DFT (PBEsol) gives Mg2PbGePAs3 [P1] a unit cell volume of 208.2 Å³ and a number of atoms in the cell of 8. DFT (PBE) predicts that cubic AlBe2Ir [No. 225] has a volume of the conventional unit cell of 177.9 Å³, a number of atoms in the cell of 16 and a volume per atom of 11.12 Å³.